Simulation summary

## Sc3RuCu2 (P4/mmm)
r2SCAN results
DOS at the Fermi level: 0.60 per eV per atom

## cubic GaTa₄Se₈ (F-43m)
r2SCAN results
DOS at the Fermi level: 0.56 per eV per atom

## Ta2Au (I4/mmm)
r2SCAN results
DOS at the Fermi level: 0.54 per eV per atom

## ScMg5Ag4 (P4/mmm)
r2SCAN results
DOS at the Fermi level: 0.46 per eV per atom

## orthorhombic Nb₂Rh₃Pt₃ (Pmmm)
r2SCAN results
DOS at the Fermi level: 0.50 per eV per atom

## Mg2Ag2Au5 (P-1)
r2SCAN results
DOS at the Fermi level: 0.26 per eV per atom

## orthorhombic BaIn₂Ga₄ (Immm)
r2SCAN results
DOS at the Fermi level: 0.37 per eV per atom

## monoclinic Th₂CoAu (P2₁/m)
r2SCAN results
DOS at the Fermi level: 0.70 per eV per atom

## orthorhombic Ni₆Cu₅Ge (Immm)
r2SCAN results
DOS at the Fermi level: 0.57 per eV per atom

## tetragonal Sr₂Ag₄ZnGa₃ (P-4m2)
r2SCAN results
DOS at the Fermi level: 0.53 per eV per atom

## orthorhombic BaPdIn (Pbcm)
r2SCAN results
DOS at the Fermi level: 0.52 per eV per atom

## trigonal Cu₂MgO₄ (P3m1)
r2SCAN results
DOS at the Fermi level: 0.17 per eV per atom

## HfNi2Si2 (I4/mmm)
r2SCAN results
DOS at the Fermi level: 0.47 per eV per atom

## Nb6Ni16Si7 (Fm-3m)
r2SCAN results
DOS at the Fermi level: 0.63 per eV per atom

## rhombohedral Sc₄Ir₂Pt (R-3m)
r2SCAN results
DOS at the Fermi level: 0.50 per eV per atom

## triclinic Co₄Ni₇Rh (P-1)
r2SCAN results
DOS at the Fermi level: 0.88 per eV per atom

## Y3Cu8In (R3m)
r2SCAN results
DOS at the Fermi level: 0.48 per eV per atom

## rhombohedral Ba₂AlIr₃O₁₂ (R-3m)
r2SCAN results
DOS at the Fermi level: 0.11 per eV per atom

## triclinic Pd₈BiSe₂ (P-1)
r2SCAN results
DOS at the Fermi level: 0.45 per eV per atom

## rhombohedral VFe₃Si₄ (R3)
r2SCAN results
DOS at the Fermi level: 0.45 per eV per atom

## tetragonal SrMgIn₆ (P4/mmm)
r2SCAN results
DOS at the Fermi level: 0.34 per eV per atom

## tetragonal HfNiPtCu (I-4m2)
r2SCAN results
DOS at the Fermi level: 0.36 per eV per atom

## orthorhombic V₃Ru₄Ge (Pmmm)
r2SCAN results
DOS at the Fermi level: 0.86 per eV per atom

## NbPdAu2 (P4/mmm)
r2SCAN results
DOS at the Fermi level: 0.48 per eV per atom

## SmH2 (Fm-3m)
r2SCAN results
DOS at the Fermi level: 0.23 per eV per atom

## orthorhombic Ba₃Zn₄Ge₄ (Immm)
r2SCAN results
DOS at the Fermi level: 0.22 per eV per atom

## hexagonal La₅Au₃ (P6₃/mcm)
r2SCAN results
DOS at the Fermi level: 0.96 per eV per atom

## Na3AmSb2 (P-3m1)
r²SCAN+rVV10 results
DOS at the Fermi level: 0.45 per eV per atom

## tetragonal Sc₈Te (I4/mmm)
r2SCAN results
DOS at the Fermi level: 0.90 per eV per atom

## tetragonal FeCo₂Ir (P4/mmm)
r2SCAN results
DOS at the Fermi level: 0.66 per eV per atom

## orthorhombic CaY₂Zn₂ (Cmcm)
r2SCAN results
DOS at the Fermi level: 0.69 per eV per atom

## monoclinic MoAl₄ (Cm)
r2SCAN results
DOS at the Fermi level: 0.37 per eV per atom